We ran MACE-MPA-0 (machine-learned potential) on Fe2Te3 (space group R-3) and found that its volume of the conventional unit cell (hexagonal axes) is 653.8 Å³ and its number of formula units Z is 6.
When Pd4GeSi3 (space group Pm) is calculated with PBE, the conventional cell volume is 123.4 Å³ and the number of formula units Z is 1.
We ran HSE06 on ordered In0.5Al0.5P0.75As0.25 (space group Cmm2) and found that its cell volume V is 376.6 Å³ and its number of atoms in the cell is 16.
When ordered Ga0.375Al0.625 (space group Cmmm) is calculated with PET-OMAD-S (machine-learned potential), the volume of the unit cell (16 atoms) is 263.9 Å³.